MgZnO2 (magnesium zinc oxide) (space group No. 156) | r2SCAN | unit-cell volume 141.7 Å³ | number of formula units Z 3
LiMgSbO4 (space group P4122) | r²SCAN+rVV10 | unit-cell volume (Z = 4) 312.5 Å³